Computed values

the V-Co compound VCo3 (Pm-3m) was studied in r2SCAN, where its volume of the unit cell (4 atoms) equals 42.04 Å³ and its volume per atom equals 10.51 Å³. BiSbSe3 (R3m) was studied in PBE+D3(BJ), where its volume of the unit cell (hexagonal axes, Z = 3) equals 407.9 Å³. C2H4S2 (Pna21) was studied in HSE06+D3, where its volume of the unit cell (32 atoms) equals 465.7 Å³. LaGe2TaO6 (C2/m) was studied in MACE-MPA-0 (machine-learned potential), where its volume of the unit cell equals 301.8 Å³ and its number of formula units Z equals 2.